First-principles data

compound  space group  theory  Re(ε) at 633 nm  optical dielectric constant (imaginary part, 633 nm)
Sc3Ru2RhSn3  P-62m, #189  r2SCAN  12  18
Sc4As2PS  P2/m  r2SCAN  8.7  8.7
Nb6WSn  Pm-3  r2SCAN  -5.7  27
Y3Rh9Sn3P2  P-62m, #189  r2SCAN  1.4  19
Bi3Te2Se  P-3m1  r2SCAN+rVV10  24  45
LaMgMnSi2  I-4m2  r2SCAN  5.2  18
LaRhIr  Imma, #74  r2SCAN  -12  27
Y2Cu2Bi  P4/mbm, #127  r2SCAN  4.3  21
Ba3MgGa4  Pmmn, #59  r2SCAN  0.50  22
Mg2Al5  C2/c  r2SCAN  -50  19
Sc4MgIn5  P4/mmm, #123  r2SCAN  3.8  21
Ba2Pt2Al  R-3m, #166  r2SCAN+rVV10  -1.3  9.5
IrAgZn6  Pmm2, #25  r2SCAN  -6.3  17
Ca6Pd5Ag  Cmmm, #65  r2SCAN  -12  6.9
Rb4Hg2O  C2/m, #12  r2SCAN  0.81  3.2
Ba2AuBi3  Pmm2  r2SCAN+rVV10  3.2  17
Ti4MnCo  P4/mmm, #123  r2SCAN  0.56  24
Ca4Cu2Zn3  C2/m  r2SCAN  -12  8.1
Ba2AuSb3  Fmmm, #69  r2SCAN+rVV10  5.3  17
Y4Co3Ge8  Pmm2, #25  r2SCAN  5.1  14
Rb3Sb2OCl10  I4/mmm, #139  r2SCAN+rVV10  2.9  0.02
Ta2SnB  P6_3/mmc, #194  r2SCAN  2.0  13
Pd4InSe8  F-43m, #216  r2SCAN  9.1  14
SrLa2Ir9  R-3m, #166  r2SCAN  -5.9  32